- (C2H5ON)(As4O6) (C2, #5): HSE06+D3 magnetic moment per formula unit 0.00 μB
- Bi2FeAlO6 (R3, #146): HSEsol (remark: not the ground state) magnetic moment per formula unit 5.0 μB
- TaV2Se6 (C2/m, #12): r2SCAN+rVV10 magnetic moment per formula unit 2.95 μB
- TiTa4N5 (I4/m, #87): r2SCAN magnetic moment per formula unit 0.00 μB
- ZnTaAsO6 (P2/m, #10): r2SCAN magnetic moment per formula unit 0.00 μB
- Ca3Fe2Ir2O12 (P1, #1): r2SCAN+rVV10 magnetic moment per formula unit 4.00 μB
- 1T-NiTe2 (P-3m1, #164): PBE+D3 (remark: D3 may have made this false) magnetic moment per formula unit 0.00 μB
- ZrNi4Zn (F-43m, #216): r2SCAN magnetic moment per formula unit 0.00 μB
- TbNi4In (F-43m): r2SCAN (remark: 4f moments left out) magnetic moment per formula unit 0.00 μB
- Ce4UO10 (I4/m, #87): r2SCAN+U magnetic moment per formula unit 2.00 μB
- Fe3TiO6 (P1): r2SCAN+U magnetic moment per formula unit 6.0 μB
- La3Yb (Pm-3m): r2SCAN magnetic moment per formula unit 0.00 μB
- HfS2 (Fd-3m, #227): r2SCAN+rVV10 magnetic moment per formula unit 0.00 μB
- SmCN2 (R-3m, #166): r2SCAN (remark: 4f moments left out) magnetic moment per formula unit 0.00 μB
- Ag8ScAl7O16 (P1): r2SCAN magnetic moment per formula unit 0.00 μB
- NiPd4Au6 (C2/m, #12): r2SCAN magnetic moment per formula unit 0.00 μB
- LaTa3O6 (P63/mcm, #193): HSE06 magnetic moment per formula unit 0.00 μB
- CsNbWO5F2 (P21, #4): r2SCAN+rVV10 magnetic moment per formula unit 0.00 μB
- WFeSi (Cmcm): r2SCAN magnetic moment per formula unit 0.00 μB
- Sr2AuTaO6 (P21/m, #11): r2SCAN magnetic moment per formula unit 0.00 μB
- Pb3Sn2GeTe6 (P-3m1, #164): r2SCAN+rVV10 magnetic moment per formula unit 0.00 μB
- Ba2TiO4 (P21/c): PBEsol magnetic moment per formula unit 0.00 μB
- Ni12Pt3Al (P4/mmm, #123): r2SCAN magnetic moment per formula unit 9.08 μB
- Pb3Sb2Te2S4 (R-3m, #166): r2SCAN+rVV10 magnetic moment per formula unit 0.00 μB